First-principles data

YCoGa5 (101) (space group P4/mmm), a half-occupied layer of Y termination above Ga by r²SCAN => work function 3.6 eV
Li3Cd (110) (space group Pm-3m) by r²SCAN => work function 2.6 eV
Cu3AsS4 (space group I-42m), (102) surface, ending in Cu3AsS4 over Cu3AsS4 by r²SCAN => work function 5.5 eV
YCuI (0001) (space group P-3m1) by r2SCAN+rVV10 => work function 4.3 eV
Ca2RhZn3 (10-11) (space group R-3m), a half-occupied layer of Zn termination above Ca by r²SCAN => work function 2.6 eV
Zr2Ag3 (100) (space group P4/nmm), 3.5 Å thick film by HSE06 => work function 3.7 eV
YTa6C3S6 (010) (space group C2/m), Ta2CS2 termination above YTa2CS2 by r²SCAN => work function 4.3 eV
HfNb6Mo2 (11-3) (space group C2/m) by r²SCAN => work function 4.5 eV
CaMnBi2 (space group P4/nmm), (001) surface, ending in 2 Bi over Ca by r2SCAN+rVV10 => work function 4.9 eV
perovskite NdNiO3 (100) (space group Pnma) by r²SCAN => work function 5.8 eV
CoPt3 (111) (space group Pm-3m), 8.8 Å thick film by SCAN+rVV10 => work function 5.4 eV
FeTa3S6 (10-10) (space group P6322), a half-occupied layer of Ta2S4 termination above FeTa2S4 by r²SCAN => work function 4.4 eV
V9Ir (100) (space group C2/m), 12.0 Å thick film by HSEsol => work function 3.8 eV
HfNb2Mo (space group Immm), (013) surface by r²SCAN => work function 3.7 eV
Zr5Si3 (101) (space group I4/mcm) by r²SCAN => work function 3.5 eV
Ti2Mn2FeAl (130) (space group Cmcm) by r²SCAN => work function 3.9 eV
Fe4Al3, (001) film, about 10 Å thick ({100} on the underlying cubic axes) by AM05 => work function 3.4 eV
Zr2NiAl3 (20-25) (space group R-3m), treated as non-magnetic by PBEsol => work function 4.0 eV
ZrSi (001) (space group Pnma) by r²SCAN => work function 3.7 eV
Zr3Au2Al (space group Fd-3m), (110) surface, ending in Zr2Au2Al over Au by r²SCAN => work function 3.9 eV
NbRhNi (100) (space group Amm2), 5.8 Å thick film by PBEsol => work function 4.4 eV
FePd7 (101) (space group I4/mmm), Pd termination above Pd and Fe by r²SCAN => work function 4.7 eV
Fe2Pd8Al (100) (space group C2/m), 13.2 Å thick film by r²SCAN => work function 4.3 eV
Fe8Pt (112) (space group I4/mmm) by r²SCAN => work function 4.5 eV
Sc4CSb2 (001) (space group I4/mmm), Sc termination above Sb by r²SCAN => work function 3.0 eV
ScRu3C (space group Pm-3m), (111) surface, ending in ScRu3 over C by r²SCAN => work function 4.5 eV
Y4TaN5 (001) (space group I4), N termination above Y4N4 by r²SCAN => work function 1.7 eV
Fe3AlSi2 (space group P4/mmm), (110) surface, no spin by r²SCAN => work function 4.8 eV
Mn4CoAu (110) (space group P42/mmc) by r²SCAN => work function 4.5 eV
InSb (space group P4/nmm), (001) surface by r2SCAN+rVV10 => work function 5.0 eV [measured: InSb (zinc blende, F-43m): work function = 4.77 eV]
Ca6Ag16N (space group Im-3m), (211) surface, ending in Ag over 2 Ca by r²SCAN => work function 3.2 eV
Th2Pd (space group I4/mcm), (332) surface by r²SCAN => work function 3.3 eV